{"formula": "ordered Mg0.5Cd0.5O", "sg": "No. 160", "xc": "r2SCAN shifted to the HSE06 gap", "ordinary index no at 589 nm (E ⊥ c)": 2.10, "RI at 589 nm (along c)": 2.06}
{"formula": "Na2Er2O(BO3)2", "sg": "P21/c", "xc": "r2SCAN shifted to the HSE06 gap", "n(589 nm) at 59° from the a axis": 1.74, "nb(589 nm)": 1.75, "index of refraction at 589 nm for light polarized 31° from the c-axis": 1.77}
{"formula": "TlZn4Sb3O12", "sg": "R3", "xc": "r2SCAN shifted to the HSE06 gap", "ordinary index no at 589 nm (E ⊥ c)": 2.04, "RI at 589 nm (along c)": 2.03}
{"formula": "Ti3CaO7", "sg": "No. 62", "xc": "r2SCAN shifted to the HSE06 gap", "refractive index at 589 nm for light polarized along a": 2.11, "nb(589 nm)": 1.92, "RI at 589 nm (along c)": 1.90}
{"formula": "LiCdSBr", "sg": "P3m1", "xc": "r2SCAN+rVV10 shifted to the HSE06 gap", "ordinary index no at 589 nm (E ⊥ c)": 2.11, "RI at 589 nm (along c)": 1.98}
{"formula": "Ba5Si2N6", "sg": "No. 12", "xc": "r2SCAN shifted to the HSE06 gap", "index of refraction at 589 nm for light polarized 32° from the c-axis": 2.45, "n(589 nm) at 45° from the a axis": 2.55, "nb(589 nm)": 2.64}
{"formula": "CuCsF4", "sg": "No. 140", "xc": "r2SCAN shifted to the HSE06 gap", "ordinary index no at 589 nm (E ⊥ c)": 1.52, "RI at 589 nm (along c)": 1.64}
{"formula": "VNaIO6", "sg": "No. 149", "xc": "r2SCAN shifted to the HSE06 gap", "ordinary index no at 589 nm (E ⊥ c)": 2.19, "RI at 589 nm (along c)": 1.86}
{"formula": "VLiKCl6", "sg": "No. 5", "xc": "r2SCAN+U+rVV10 shifted to the HSE06 gap", "index of refraction at 589 nm for light polarized 36° from the c-axis": 1.92, "n(589 nm) at 37° from the a axis": 1.98, "nb(589 nm)": 1.99}
{"formula": "AmO2H2Cl", "sg": "No. 11", "xc": "r2SCAN shifted to the HSE06 gap", "n(589 nm) at 46° from the a axis": 1.83, "index of refraction at 589 nm for light polarized 23° from the c-axis": 1.90, "nb(589 nm)": 1.94}
{"formula": "Cs2RbFeC6N6", "sg": "No. 14", "xc": "r2SCAN shifted to the HSE06 gap", "nb(589 nm)": 1.58, "index of refraction at 589 nm for light polarized 14° from the c-axis": 1.59, "n(589 nm) at 20° from the a axis": 1.60}
{"formula": "MgSb2Se4", "sg": "No. 12", "xc": "r2SCAN+rVV10 shifted to the HSE06 gap", "n(589 nm) at 39° from the a axis": 4.25, "nb(589 nm)": 5.05, "index of refraction at 589 nm for light polarized 12° from the c-axis": 5.13}
{"formula": "RhNa2H2F8", "sg": "No. 12", "xc": "r2SCAN shifted to the HSE06 gap", "n(589 nm) at 32° from the a axis": 1.54, "nb(589 nm)": 1.60, "index of refraction at 589 nm for light polarized 57° from the c-axis": 1.60}
{"formula": "Mo2MgBa3O9", "sg": "No. 5", "xc": "r2SCAN+U shifted to the HSE06 gap", "index of refraction at 589 nm for light polarized 19° from the c-axis": 1.17, "nb(589 nm)": 2.20, "n(589 nm) at 18° from the a axis": 2.52}
{"formula": "LaSF", "sg": "P63/mmc", "xc": "r2SCAN shifted to the HSE06 gap", "ordinary index no at 589 nm (E ⊥ c)": 2.13, "RI at 589 nm (along c)": 2.22, "expt.": "LaSF (tetragonal, PbFCl type, P4/nmm): refractive index = 2.06 (least principal value, immersion)"}
{"formula": "double perovskite OsFeCa2O6", "sg": "No. 14", "xc": "r2SCAN+U shifted to the HSE06 gap", "RI at 589 nm (along c)": 2.58, "RI (589 nm, ⊥ bc plane)": 2.60, "nb(589 nm)": 2.63}
{"formula": "SnRbF5", "sg": "No. 15", "xc": "r2SCAN shifted to the HSE06 gap", "RI at 589 nm (along c)": 1.35, "nb(589 nm)": 1.37, "RI (589 nm, ⊥ bc plane)": 1.37}
{"formula": "TaCs2At6", "sg": "No. 139", "xc": "r2SCAN+rVV10 shifted to the HSE06 gap", "ordinary index no at 589 nm (E ⊥ c)": 2.66, "RI at 589 nm (along c)": 3.13}
{"formula": "Ag2Se2O7", "sg": "P21/c", "xc": "r2SCAN shifted to the HSE06 gap", "index of refraction at 589 nm for light polarized 45° from the c-axis": 2.07, "n(589 nm) at 40° from the a axis": 2.13, "nb(589 nm)": 2.14}
{"formula": "alumohydrocalcite (CaAl2(CO3)2(OH)4·4H2O)", "xc": "r2SCAN+rVV10 shifted to the HSE06 gap", "index of refraction at 589 nm for polarization perpendicular to the ac-plane": 1.51, "n(589 nm) at 6° from the a axis": 1.59, "refractive index at 589 nm for light polarized nearly perpendicular to the ab plane": 1.61}
{"formula": "AlAgLa2S5", "sg": "No. 36", "xc": "r2SCAN shifted to the HSE06 gap", "refractive index at 589 nm for light polarized along a": 2.80, "nb(589 nm)": 2.84, "RI at 589 nm (along c)": 2.80}
{"formula": "Na(C2H5O2N)(NO3)", "sg": "Cc", "xc": "r2SCAN shifted to the HSE06 gap", "n(589 nm) at 18° from the a axis": 1.46, "nb(589 nm)": 1.60, "index of refraction at 589 nm for light polarized 11° from the c-axis": 1.61}
{"formula": "Cs2Mn3Te4", "sg": "Ibam", "xc": "r2SCAN+rVV10 shifted to the HSE06 gap", "refractive index at 589 nm for light polarized along a": 2.51, "nb(589 nm)": 2.51, "RI at 589 nm (along c)": 2.43}
{"formula": "ZnAgBaF6", "sg": "No. 5", "xc": "r2SCAN shifted to the HSE06 gap", "index of refraction at 589 nm for light polarized 41° from the c-axis": 1.48, "n(589 nm) at 43° from the a axis": 1.58, "nb(589 nm)": 1.64}
{"formula": "AcPuPO2", "sg": "Cmcm", "xc": "r2SCAN shifted to the HSE06 gap", "refractive index at 589 nm for light polarized along a": 2.89, "nb(589 nm)": 2.98, "RI at 589 nm (along c)": 3.19}
{"formula": "TiTlSbO4", "sg": "No. 11", "xc": "r2SCAN+rVV10 shifted to the HSE06 gap", "n (λ = 589 nm, E nearly ⊥ bc)": 2.19, "nb(589 nm)": 2.24, "index of refraction at 589 nm for light polarized 7° from the c-axis": 2.25}
{"formula": "SrYbCN2Br2", "sg": "No. 8", "xc": "r2SCAN shifted to the HSE06 gap", "index of refraction at 589 nm for light polarized 22° from the c-axis": 1.85, "nb(589 nm)": 1.86, "n(589 nm) at 15° from the a axis": 2.09}
{"formula": "NaK2OCl", "sg": "No. 38", "xc": "r2SCAN+rVV10 shifted to the HSE06 gap", "refractive index at 589 nm for light polarized along a": 1.64, "nb(589 nm)": 1.65, "RI at 589 nm (along c)": 1.65}
{"formula": "MoGaO4", "sg": "No. 109", "xc": "r2SCAN+U shifted to the HSE06 gap", "ordinary index no at 589 nm (E ⊥ c)": 2.63, "RI at 589 nm (along c)": 2.55}
{"formula": "BaSr2Po3", "sg": "P-3m1", "xc": "r2SCAN shifted to the HSE06 gap + SOC", "ordinary index no at 589 nm (E ⊥ c)": 3.17, "RI at 589 nm (along c)": 3.20}
{"formula": "C4H14N3O12S2Tb", "sg": "No. 2", "xc": "r2SCAN+rVV10 shifted to the HSE06 gap", "principal refractive index at 589 nm (10° from b)": 1.64, "n (λ = 589 nm, E nearly ⊥ bc)": 1.65, "index of refraction at 589 nm for light polarized 26° from the c-axis": 1.67}
{"formula": "Nb6LaK2Cl18", "sg": "No. 148", "xc": "r2SCAN shifted to the HSE06 gap", "ordinary index no at 589 nm (E ⊥ c)": 1.06, "RI at 589 nm (along c)": 4.00}